DFT results

According to r2SCAN+rVV10, orthorhombic YAlO3(001) on top of fluorite-type NiSi2(110) (remark: this method missed its lab check) has a film's static dielectric constant along the surface normal of 17.4.
According to r2SCAN+rVV10, cubic BaZrO3(100) on top of hexagonal WN(10-10) (remark: it rests on a soft mode; this method missed its lab check) has a film's static dielectric constant along the surface normal of 48.9.